{"compound": "ordered Ba0.75Ca0.25S", "space_group": "Pm-3m, cubic", "method": "DFT-PBE", "remark": "doubtful: the cell and its end members may not have kept one structure", "energy of mixing from CaS and BaS in the Fm-3m structure [meV/atom]": 81.53}